Calculated properties

Q: What does r²SCAN give for interstitial B in NdNi4In (F-43m) (remark: 4f moments left out)?
A: The binding energy of one added B atom is -0.43 eV, the volume that one added B atom takes up is 15.6 Å³ and the change of the cell's net moment with one B atom added is 0.00 μB.